compound & space group & theory & result \\
\hline
K3NaSe2 & P-4m2, tetragonal & DFT-PBE & unit cell volume 213.9 Å³; number of formula units Z 1; volume per atom 35.64 Å³ \\
AuBiOTe & P4/nmm, tetragonal & HISS+SOC & unit cell volume 165.4 Å³; number of formula units Z 2 \\
ZnPo & F-43m & DFT (r2SCAN) & unit cell volume (8 atoms) 255.1 Å³ \\
FeB-type HfSi & Pnma, orthorhombic & DFT (LDA) & unit cell volume (Z = 4) 130.6 Å³ \\
MgNiPt2O6 & Cmmm & r2SCAN+U & unit cell volume 211.6 Å³; number of atoms in the cell 20 \\
Er3Ga3NiSi2 & P-62m, hexagonal & DFT (r2SCAN) & unit cell volume (9 atoms) 162.5 Å³ \\
Rh5Al3 & Cmmm & DFT (r2SCAN) & unit cell volume 216.5 Å³; number of formula units Z 2; volume per atom 13.53 Å³ \\
Ca2LaNi & P4mm, tetragonal & vdW-DF-cx & unit cell volume (4 atoms) 115.5 Å³ \\
AsH6Na3O7 & R3, rhombohedral & DFT-PBE & unit cell volume (hexagonal axes) 502.1 Å³; number of formula units Z 3 \\
orthorhombic CuFe2S3 & - & BEEF-vdW & unit cell volume 451.7 Å³; number of atoms in the cell 24; volume per atom 18.82 Å³ \\
AlCuS2 & P3m1, trigonal & DFT (r2SCAN) & unit cell volume (Z = 1) 65.72 Å³ \\
ordered FrK2I2Br0.5Cl0.5 & Cm, monoclinic & PET-MAD-S 1.6 (machine-learned potential) & unit cell volume (24 atoms) 1103 Å³ \\
B3Ca5FO9 & Cm, monoclinic & DFT (r2SCAN) & unit cell volume 452.2 Å³; number of atoms in the cell 36 \\
As2BiCd2SbSn2 & C2, monoclinic & r2SCAN+SOC & unit cell volume 516.0 Å³; number of formula units Z 2 \\
AsC2GeZr4 & P-6m2, hexagonal & DFT-PBEsol & unit cell volume (8 atoms) 128.7 Å³ \\
Cs2O4U & I4/mmm, tetragonal & DFT (r2SCAN) & unit cell volume 290.4 Å³; number of atoms in the cell 14; volume per atom 20.74 Å³ \\
C4Nb3Zr & Pm-3m, cubic & DFT (LDA) & unit cell volume (Z = 1) 89.01 Å³ \\
Na2LiGaP2 & Cmce & DFT (r2SCAN) & unit cell volume 905.3 Å³; number of formula units Z 8 \\
Cl4CoCs & C2/c, monoclinic & r2SCAN+U & unit cell volume 691.0 Å³; number of formula units Z 4 \\
Ba2KS5Sb & I4/mcm, tetragonal & r2SCAN+rVV10 & unit cell volume (Z = 4) 1045 Å³ \\
Al2GeMgN4 & I-42m, tetragonal & PET-MAD-S 1.6 (machine-learned potential) & unit cell volume 177.0 Å³; number of atoms in the cell 16; volume per atom 11.06 Å³ \\
Pb3SnS4 & P4/mmm & DFT (r2SCAN) & unit cell volume 209.3 Å³; number of atoms in the cell 8 \\
MoTe2 & R32 & r2SCAN+D4 & unit cell volume (hexagonal axes, Z = 78) 6362 Å³ \\
S3SeSn2 & R-3m, rhombohedral & DFT-PBE & unit cell volume (hexagonal axes) 912.3 Å³; number of formula units Z 6 \\